DFT results

crystal & space group & functional & remark & result \\
\hline
BaNiO3 & P63mc & GGA-PBEsol & - & unit cell volume 129.3 Å³; number of formula units Z 2 \\
C10H18O6 & P21/c & r²SCAN+rVV10 & - & unit cell volume 479.4 Å³; number of formula units Z 2; volume per atom 7.050 Å³ \\
Al1 As2 In2 P1 & Cm, #8 & PET-MAD-S 1.6 (machine-learned potential) & - & unit cell volume (12 atoms) 306.4 Å³ \\
MgO2 & Cmcm & HSE & - & conventional cell volume (12 atoms) 122.9 Å³; volume per atom 10.24 Å³ \\
gallium aluminum antimonide GaAlSb2 & P-4m2, #115 & MS2 & - & cell volume 115.7 Å³; number of formula units Z 1; volume per atom 28.92 Å³ \\
A15 V3Sn & - & LAK & - & unit cell volume 133.8 Å³; number of atoms in the cell 8 \\
indium gallium aluminum antimonide InGaAl2Sb4 & Pm, #6 & PBE+D4 & - & unit cell volume 244.0 Å³; number of formula units Z 1 \\
zirconium tantalum nickel silicide ZrTaNiSi3 & Amm2, #38 & r²SCAN-L & - & unit cell volume 186.9 Å³; number of atoms in the cell 12; volume per atom 15.58 Å³ \\
NiAs-type CrSe & - & MACE-MPA-0 (machine-learned potential) & not the ground state & volume of the conventional unit cell 76.48 Å³; number of atoms in the cell 4 \\
barium tantalum rhodium oxide BaTaRhO6 & P312, #149 & DFT-LDA & - & unit cell volume 131.8 Å³; number of atoms in the cell 9; volume per atom 14.65 Å³ \\
NbMo2 intermetallic & Cmme, #67 & r²SCAN & - & cell volume 196.2 Å³; number of formula units Z 4 \\
S2 Sc2 Se1 & Immm, #71 & r²SCAN & - & unit-cell volume 228.3 Å³; number of formula units Z 2 \\
α-PbF2 & Pnma & SevenNet-0 (machine-learned potential) & - & unit cell volume (12 atoms) 201.3 Å³; volume per atom 16.77 Å³ \\
thallium cobalt tantalum sulfide TlCoTaS3 & P21/m, #11 & r²SCAN & - & volume of the conventional unit cell 246.8 Å³; number of atoms in the cell 12 \\
As1 Ga4 Sb3 & Pmm2, #25 & MACE-MPA-0 (machine-learned potential) & - & unit cell volume 226.1 Å³; number of formula units Z 1 \\
B1 Bi2 O6 Sc1 & R3, #146 & PET-OMat-S (machine-learned potential) & - & unit-cell volume (hexagonal axes) 433.2 Å³; number of atoms in the cell 30 \\
LiBaSrCuO4 & Pmmm & r²SCAN & - & cell volume (8 atoms) 113.4 Å³ \\
Nb2 S3 Se3 & Pm, #6 & GGA-PBE & - & cell volume 175.4 Å³; number of formula units Z 1 \\
Ca2 I1 O6 Sc1 & R3, #146 & LC-ωPBE & - & volume of the unit cell (hexagonal axes) 395.5 Å³; number of formula units Z 3 \\
rubidium silver copper fluoride Rb4AgCu3F12 & I4/mmm, #139 & r²SCAN & - & cell volume V 582.8 Å³; number of atoms in the cell 40 \\
C1 Nb10 Si6 & P-31m, #162 & GGA-PBEsol & - & unit-cell volume 255.5 Å³; number of formula units Z 1 \\
BaAgSn intermetallic & P-6m2, #187 & r²SCAN & - & volume of the conventional unit cell (Z = 1) 94.41 Å³ \\
cadmium mercury sulfide CdHg3S4 & P-43m, #215 & HSE12 & - & unit cell volume (8 atoms) 206.2 Å³ \\
TiWV2C4 & C2/m & GGA-PBEsol & - & volume of the conventional unit cell 150.1 Å³; number of atoms in the cell 16 \\
lanthanum zinc oxide LaZn3O4 & P-43m, #215 & GGA-PBEsol & - & cell volume V (8 atoms) 113.4 Å³ \\
Br1 Cl3 Eu2 & Pmn21, #31 & GGA-PBE & - & unit cell volume 322.3 Å³; number of formula units Z 2 \\
Al2 Ga2 In2 N5 Sb1 & C2, #5 & r²SCAN & - & volume of the unit cell 702.8 Å³; number of atoms in the cell 48; volume per atom 14.64 Å³ \\
ThUPt4 intermetallic & P4/nmm, #129 & r²SCAN & - & unit-cell volume 244.6 Å³; number of formula units Z 2 \\
Ti3Te & Pm-3n & GGA-PBE & - & volume of the unit cell (8 atoms) 140.6 Å³ \\
sodium protactinium oxide Na3PaO4 & P2/c, #13 & r²SCAN+rVV10 & - & volume of the conventional unit cell (16 atoms) 219.0 Å³; volume per atom 13.69 Å³ \\
Pt4Pd3Au5 intermetallic & Cm, #8 & r²SCAN-L & - & conventional cell volume 395.4 Å³; number of formula units Z 2; volume per atom 16.48 Å³ \\
iron copper oxide FeCuO3 & R-3, #148 & PET-OMat-S (machine-learned potential) & - & cell volume V (hexagonal axes, Z = 6) 305.3 Å³ \\